Within r2SCAN, La2Pt4CuSi3 (P-4m2) is found to have a ρλ along the worst axis of 53.1 ×10⁻¹⁶ Ω m².
Antisite As on the Ga sublattice (As_Ga) in Ga2InAs3 (Cc, no. 9) (Wyckoff 4a (0.0, 0.42, -0.0), at the chemical potential limit that most favors the defect) was studied in r²SCAN+rVV10 with HSE06 band edges, where its formation energy (charge +2, Fermi level at VBM) equals 0.56 eV, its formation energy (charge +1, Fermi level at VBM) equals 0.98 eV, its formation energy (charge 0, Fermi level at VBM) equals 1.78 eV and its formation energy (charge -1, Fermi level at VBM) equals 3.27 eV.
Within the study of a defect (r²SCAN+rVV10, against HSE06's band edges), Cd at the Bi position (Cd_Bi) in Bi4As2Se3 (P-3m1, no. 164) is found to have a defect formation energy E_f (E_F at midgap, most favorable chemical potentials) of 0.62 eV and a formation energy of the defect on its preferred site (Fermi level at midgap, most favourable chemical potentials) of 0.62 eV.
LiAu3Lu4 (P4/mmm, no. 123) was studied in PBEsol, where its elastic stiffness c33 equals 102.5 GPa, its elastic stiffness c44 equals 39.81 GPa, its Poisson's ratio from the Hill-averaged bulk and shear moduli equals 0.274, its v_L (polycrystal) equals 3.159 km s⁻¹, its S-wave velocity of the polycrystalline material equals 1.764 km s⁻¹ and its θ_D from elastic constants equals 210.4 K.